Q: What does r2SCAN+rVV10 give for C32H26F10N2O4 [P-1]?
A: The enthalpy of formation is -0.42 eV per atom.

Task: estimate the r2SCAN result for Rh5Si4Sr2 [Fmmm].
Answer: principal component of the electric field gradient at the strontium site 5.75 ×10²¹ V/m², EFG asymmetry parameter η at the Sr site 0.67, magnitude of CQ(Sr) 42.4 MHz, position of the highest-frequency peak in the strontium NQR spectrum 6.81 MHz, principal component of the electric field gradient at the silicon site -3.78 ×10²¹ V/m² and EFG asymmetry parameter η at the Si site 0.80

Q: What does r2SCAN+rVV10 give for SrLaAuTe2S [Cmcm]?
A: The magnitude of CQ(La) is 22.5 MHz, the position of the highest-frequency peak in the lanthanum NQR spectrum is 4.80 MHz, the principal component of the electric field gradient at the tellurium site is 29.4 ×10²¹ V/m², the EFG asymmetry parameter η at the Te site is 0.14, the principal component of the electric field gradient at the sulfur site is 8.17 ×10²¹ V/m² and the EFG asymmetry parameter η at the S site is 0.84.

Task: estimate the MACE-MPA-0 (machine-learned potential) result for Cd2Mg2NaP3 [R-3m].
Answer: incompressibility 46 GPa

Task: estimate the r2SCAN+rVV10 result for MnNbTe3Tl [P21/m].
Answer: Fermi-level DOS projected onto Tl 6s orbitals (per eV per Tl atom) 0.021, Fermi-level DOS projected onto Tl 6p orbitals (per eV per Tl atom) 0.043, Fermi-level DOS projected onto Mn 3d orbitals (per eV per Mn atom) 0.19, Fermi-level DOS projected onto Nb 4d orbitals (per eV per Nb atom) 0.50, Fermi-level DOS projected onto Te 5s orbitals (per eV per Te atom) 0.002 and Fermi-level DOS projected onto Te 5p orbitals (per eV per Te atom) 0.16

Task: estimate the r2SCAN+D4 result for a sheet of GaInS2 [P63mc] (1-layer-thick film).
Answer: cleaving energy 0.23 J/m²

Task: estimate the HSE06 result for C22H34N2Ni2O20 [P-1].
Answer: calculated bandgap 4.50 eV

Task: estimate the r2SCAN result for Hf3RhPd2Al3 [P-62m].
Answer: magnitude of CQ(Al) 4.28 MHz and position of the highest-frequency peak in the aluminum NQR spectrum 1.18 MHz